Calculated properties

tungsten sulfide selenide [No. 187] by r2SCAN+rVV10 -> energy of formation -0.75 eV per atom
ordered In0.75Al0.25As0.5P0.5 [No. 42] by HSE (remark: doubtful: it includes the strain energy of another functional's geometry) -> energy of formation -0.42 eV per atom